{"compound": "RuPN", "space_group": "Cm", "method": "LAK", "remark": "doubtful: it includes the strain energy of another functional's geometry", "energy relative to the Pmn21 order [meV/atom]": 60.72}